{"compound": "Cs2CO3", "space_group": "P63/mcm", "method": "DFT (r2SCAN)", "volume of the unit cell (12 atoms) [Å³]": 246.7}